r²SCAN predicts that Rh3AlSr8O16 (space group #121) has a largest spin moment within a sphere of 0.78 μB.
r2SCAN+U gives NiHgMgF6 (space group #163) a largest spin moment within a sphere of 1.75 μB.
r²SCAN gives Rh3GaSr8O16 (space group #121) a largest spin moment within a sphere of 0.83 μB.
r²SCAN predicts that NiPd6Ga2 (space group Fmmm) has a largest spin moment within a sphere of 0.89 μB.